DD-RSH-CAM predicts that interstitial H in Pb2B2O5 in P1 has a (+/−) charge transition level above the VBM of 3.74 eV and a (+/−) charge transition level below the CBM of 0.98 eV. HSE06 predicts that a vacant Cd site (VCd) in HgCdTeSe in R3m, No. 160 (remark: further charges may be stable) has a (2+/−) charge transition level above the VBM of 0.08 eV, a (2+/−) charge transition level below the CBM of 0.32 eV, a (−/2−) charge transition level above the VBM of 0.10 eV and a (−/2−) charge transition level below the CBM of 0.30 eV.